Simulation summary

RuMg₂Er₂ (I4/mmm)
functional: r²SCAN
remark: without LO-TO splitting
top zone-centre optical mode: 235 cm-1

Ga₄Cu₄Sr₃ (I4̄3m)
functional: r²SCAN
abs(CQ) for Cu: 4.36 MHz
highest Cu NQR frequency: 2.18 MHz
EFG Vzz (Ga): -7.96 ×10²¹ V/m²
EFG asymmetry parameter η at the Ga site: 0.00
abs(CQ) for Ga: 32.9 MHz
highest Ga NQR frequency: 16.5 MHz